Calculated properties

Formula, Space group, System, Theory, Volume per atom [Å³/atom]
K₂MnFeC₆N₆, #225, -, SevenNet-0 (machine-learned potential), 15.7
Cu5Si2, Cmcm, -, DFT-r2SCAN, 12.5
Ga₂SiSe, #122, +1% biaxial strain in the (100) plane, DFT-PBEsol, 23.2
Mn2PuS4, Cmcm, -, DFT-r2SCAN, 19.4